| Formula | Space group | Functional | Remark | net magnetization [μB/atom] | experiment |
|---|---|---|---|---|---|
| trigonal FeGa2Ni3 | P-3m1 | DFT-r2SCAN | - | 0.00 | - |
| orthorhombic AlCo2Nb | Amm2 | DFT-PBEsol | - | 0.06 | AlCo2Nb (L2_1, Fm-3m): saturation moment per atom = 0.338 μB |
| orthorhombic AsClHgZn | Pna21 | DFT-r2SCAN | - | 0.00 | - |
| monoclinic Cu2N3RhSr | Pm | DFT-r2SCAN | the magnetic order is undecided | 0.03 | - |